{"compound": "Pm3Er", "space_group": "P63/mmc", "method": "r²SCAN", "fraction of the positive contribution to thermal expansion canceled by modes with negative Grüneisen parameters at 300 K (r2SCAN) [%]": 26, "orientationally averaged coefficient of linear thermal expansion αL at 300 K from fully quasiharmonic r²SCAN calculations [10⁻⁶/K]": 4.0, "product of the modulus of elasticity E and the squared mean coefficient of linear thermal expansion at 300 K from r²SCAN [J/(m³ K²)]": 0.82}